{"formula": "BaIn₂O₄", "sg": "Pnma", "xc": "r2SCAN", "frequency of the most intense IR-active phonon [cm^-1]": 314, "IR intensity of the most intense mode [km/mol]": 1317, "ΣI_IR [km/mol]": 4840, "largest ωLO among the polar modes [cm^-1]": 553}
{"formula": "Sr3CaO4", "sg": "Cmmm", "case": "electrons", "xc": "r2SCAN with spin–orbit coupling", "(PF/τ)_max (300 K) [×10¹⁰ W/(m K² s)]": 10, "(PF/τ)_max (600 K) [×10¹⁰ W/(m K² s)]": 30, "(PF/τ)_max (900 K) [×10¹⁰ W/(m K² s)]": 55}
{"formula": "Ba₃CrSn₂O₉", "sg": "C2/m", "xc": "HSE06", "ε_inf": 4.79, "refractive index n": 2.19, "birefringence magnitude": 0.099, "reflectance in the transparent region below the gap": 0.139, "optical polarizability [Å³ per formula unit]": 26.8}
{"formula": "Fd-3m YPt2(100) on I41/a BaWO4(001)", "xc": "r2SCAN+rVV10", "shortest interatomic distance across the interface [Å]": 2.21, "interface dipole (ID) [eV]": 0.49}